CuRe₂O₈·4H₂O (P1̄, triclinic) by r2SCAN+rVV10 -> effective density of states at the valence band edge at room temperature 1e+21 cm^-3, ΔE to next VB (same spin) 0.85 eV, energy spacing ΔE between the α- and β-spin valence-band tops 0.58 eV
ordered In₀.₈₇₅Ga₀.₁₂₅P (F4̄3m, cubic), antisite phosphorus on the gallium sublattice by r2SCAN+rVV10 with HSE06 band edges (remark: further charges may be stable) -> FWHM at room temperature of the luminescence from electron capture by a centre of charge +2 0.25 eV
ordered Mg₀.₂₅Zn₀.₇₅O (Cm, monoclinic), zinc vacancy, position 2a, x/a = 0.5, y/b = 0, z/c = 0.49 by r2SCAN with HSE06 band edges (remark: further charges may be stable) -> N_unpaired (q = +2) 2, N_unpaired (q = -1) 1, N_unpaired (q = -2) 0.00
YScSb (P4/nmm, tetragonal) by r²SCAN -> magnetic transition temperature from mean-field theory (MFT) 155 K, ΘCW 155 K, spin-wave bandwidth 659 meV
Hf₆CoBi₂(101̄0) (P6̄2m, hexagonal) by r²SCAN (remark: on (10−10), next to Hf) -> r2SCAN activation energy for CH₄ dissociation from the gas phase 0.189 eV, dissociative chemisorption energy of CH₄ with fragments on neighbouring sites at the r²SCAN level -1.22 eV, TS energy for CH₄ bond scission calculated with the r2SCAN meta-GGA 0.19 eV
Zr₂TiS₄ (C2/m, monoclinic) by r²SCAN -> net magnetization 0.00 μB per atom
GdMgAg₂ (Fm3̄m, cubic) by r²SCAN -> real part of the dielectric function at 633 nm -7.4, imaginary dielectric function ε2(633 nm) 9.6
Mg₂Ni₂Cu (P4/mbm, tetragonal) by r²SCAN -> Im ε_inter at ħω = 3 eV 14, Im ε_inter at ħω = 5 eV 4.6
Ba₂ScBiO₆ (R3̄, rhombohedral), chlorine substitutional on oxygen, sublattice concentration 1/18 by rev-vdW-DF2 -> net spin magnetic moment per cell 0.940 μB, maximum site-projected spin moment 0.160 μB
selenium dichloride (SeCl₂) (P2₁2₁2₁, orthorhombic), (011) surface plane by r2SCAN+D4 -> surface energy per unit area 0.13 J/m²
RbTlCdSe₂ (C2/m, monoclinic) by r2SCAN+rVV10 -> cell volume per atom 32.5 Å^3/atom
Zr2RuSi2 (Immm), -1% uniaxial strain along [001] by PET-OMat-S (machine-learned potential) -> lowest optical-branch frequency at the BZ center (negative for an imaginary mode) 159.9 cm⁻¹
Sc₅HfAu₆ (Immm, orthorhombic) by r²SCAN -> heat of formation -0.79 eV atom⁻¹
skutterudite Rh₂Ge₃Se₃, fluorine substitutional on selenium, at (0.02, 0.19, 0.33), Wyckoff 18f, defect E_form minimized over allowed chemical potentials by r2SCAN with HSE06 band edges -> defect formation energy at the valence band maximum (q = +1) 1.31 eV, defect formation energy at the valence band maximum (q = -1) 2.54 eV, defect formation energy at the valence band maximum (q = -2) 3.64 eV
NaPb₂InCl₈ (P2/m, monoclinic) by r2SCAN + SOC -> SOC-corrected r2SCAN band gap 2.90 eV
Zr₂Rh₄Pd₂B (I4/mmm, tetragonal) by r²SCAN -> Im ε_inter at ħω = 3 eV 30, Im ε_inter at ħω = 5 eV 8.2
cubic Yb(110) contact to tetragonal HgCdTe₂(112) [zincblende (110)], lattice match 2 by r2SCAN+rVV10 with HSE06 band edges (remark: this method failed a lab check: a barrier's change between two metals on one substrate) -> Schottky barrier height for electrons -0.626 eV, Schottky barrier height for holes 1.06 eV
LuBiO₄ (C2/c, monoclinic) by r²SCAN -> conduction-band Fröhlich electron–phonon coupling constant 1.15, electron polaron binding energy 58 meV, polaron effective mass m*p (electron) 0.37 m0, Frohlich coupling strength for holes 3.81, hole polaron binding energy 201 meV, polaronic hole mass 8.1 m0
Ag₆O₈(SO₄) (F4̄3m, cubic) by r²SCAN -> cell volume per atom 12.6 Å^3/atom
CaMg₃₀VO₃₂ (P4/mmm, tetragonal) by r2SCAN+U -> modulus of the vanadium nuclear quadrupole coupling e²Qq/h 0.752 MHz, highest NQR transition frequency for V 0.161 MHz
HfO₂ with an Ag₃Ti overlayer by r²SCAN (remark: a learned potential made the glass; this method failed a lab check: effective work function on HfO₂) -> effective work function 3.770 eV
NiRhBO₅ (P1̄, triclinic) by r2SCAN+U -> bulk resistivity times mean free path along the axis where the product is largest 105 ×10⁻¹⁶ Ω m², current spin polarization 77 %
RuRh₂Pt (P4/mmm, tetragonal) by r²SCAN -> unscreened free-electron (Drude) plasma energy 7.79 eV, smallest eigenvalue of the unscreened plasma frequency tensor 6.74 eV, lowest plasmon energy 9.06 eV, Q_LSP (−ε′/ε″) at 633 nm 1.0, total solar absorptance of an opaque surface 18 %, luminous transmittance T_lum for a 10 nm thin film 10 %
Mo₄MnSiB₂ (I4/mcm, tetragonal) by r²SCAN -> molybdenum 4d density of states at the Fermi energy per eV per molybdenum atom 0.79, manganese 3d density of states at the Fermi energy per eV per manganese atom 0.61, silicon 3p density of states at the Fermi energy per eV per silicon atom 0.091, boron 2p density of states at the Fermi energy per eV per boron atom 0.099